Simulation summary

r²SCAN predicts that YGeSbO₅ in Pbca has an electron density of states mass of 0.61 m_e, an effective density of conduction states at 300 K of 1.2e+19 per cm³, a distance to the next conduction band of 0.37 eV, a hole mass of 4.0 m_e, a hole density of states mass of 6.0 m_e and an effective density of valence states at 300 K of 3.7e+20 per cm³.